DFT results

Fe3 Se4 V1 (space group P-4), at T = 300 K
functional: r2SCAN meta-GGA
cubic-to-harmonic force ratio in percent at classical thermal displacements: 20
four-phonon percentage of the total scattering rate of heat-carrying phonons: 17
percentage of κ_lat carried by phonon coherences: 1

Mg2Te3 (space group C2/c), at 300 K
functional: r2SCAN+rVV10
cubic-to-harmonic force ratio in percent at classical thermal displacements: 22
four-phonon percentage of the total scattering rate of heat-carrying phonons: 9
percentage of κ_lat carried by phonon coherences: 10

perovskite potassium nickel trifluoride, at T = 300 K
functional: r2SCAN+U
cubic-to-harmonic force ratio in percent at classical thermal displacements: 24
four-phonon percentage of the total scattering rate of heat-carrying phonons: 24
percentage of κ_lat carried by phonon coherences: 8

high-pressure uranium trioxide, at T = 300 K
functional: r2SCAN meta-GGA
cubic-to-harmonic force ratio in percent at classical thermal displacements: 15
four-phonon percentage of the total scattering rate of heat-carrying phonons: 5
percentage of κ_lat carried by phonon coherences: 9

Zn2SnSiP4 (space group I-4), at 300 K
functional: r2SCAN meta-GGA
cubic-to-harmonic force ratio in percent at classical thermal displacements: 16
four-phonon percentage of the total scattering rate of heat-carrying phonons: 8
percentage of κ_lat carried by phonon coherences: 0.00

Mg2 P3 Sr2 (space group C2/m), at T = 300 K
functional: r2SCAN meta-GGA
cubic-to-harmonic force ratio in percent at classical thermal displacements: 19
four-phonon percentage of the total scattering rate of heat-carrying phonons: 5
percentage of κ_lat carried by phonon coherences: 5

yttrium(III) telluride (space group Fddd), at T = 600 K
functional: r2SCAN+rVV10
cubic-to-harmonic force ratio in percent at classical thermal displacements: 27
four-phonon percentage of the total scattering rate of heat-carrying phonons: 10
percentage of κ_lat carried by phonon coherences: 14

Eu1 Ga2 O8 Si2 (space group P-3), at T = 600 K
functional: r2SCAN meta-GGA
cubic-to-harmonic force ratio in percent at classical thermal displacements: 21
four-phonon percentage of the total scattering rate of heat-carrying phonons: 27
percentage of κ_lat carried by phonon coherences: 27

ordered BaHf0.75Ti0.25O3 (space group Amm2), at T = 600 K
functional: r2SCAN meta-GGA
cubic-to-harmonic force ratio in percent at classical thermal displacements: 20
four-phonon percentage of the total scattering rate of heat-carrying phonons: 17

Ir1 La6 O12 (space group R-3), at T = 600 K
functional: r2SCAN meta-GGA
cubic-to-harmonic force ratio in percent at classical thermal displacements: 21
four-phonon percentage of the total scattering rate of heat-carrying phonons: 9
percentage of κ_lat carried by phonon coherences: 24

MgZrSe3 (space group P21/m), at 600 K
functional: r2SCAN+rVV10
cubic-to-harmonic force ratio in percent at classical thermal displacements: 27
four-phonon percentage of the total scattering rate of heat-carrying phonons: 15
percentage of κ_lat carried by phonon coherences: 19

Al1 Co2 Sb1 Ta2 (space group I-42d), at T = 300 K
functional: r2SCAN meta-GGA
cubic-to-harmonic force ratio in percent at classical thermal displacements: 11
four-phonon percentage of the total scattering rate of heat-carrying phonons: 2
percentage of κ_lat carried by phonon coherences: 1

Ga2 O9 Y4 (space group P21/c), at T = 600 K
functional: r2SCAN meta-GGA
cubic-to-harmonic force ratio in percent at classical thermal displacements: 21
four-phonon percentage of the total scattering rate of heat-carrying phonons: 21
percentage of κ_lat carried by phonon coherences: 48

Cr1 S1 Te1 (space group F-43m), at T = 300 K
functional: r2SCAN meta-GGA
cubic-to-harmonic force ratio in percent at classical thermal displacements: 20
four-phonon percentage of the total scattering rate of heat-carrying phonons: 8
percentage of κ_lat carried by phonon coherences: 10

half-Heusler LiAlSi, at T = 600 K
functional: r2SCAN meta-GGA
cubic-to-harmonic force ratio in percent at classical thermal displacements: 27
four-phonon percentage of the total scattering rate of heat-carrying phonons: 11
percentage of κ_lat carried by phonon coherences: 2

In1 Se3 Y1 (space group R3m), at T = 600 K
functional: r2SCAN+rVV10
cubic-to-harmonic force ratio in percent at classical thermal displacements: 28
four-phonon percentage of the total scattering rate of heat-carrying phonons: 19
percentage of κ_lat carried by phonon coherences: 3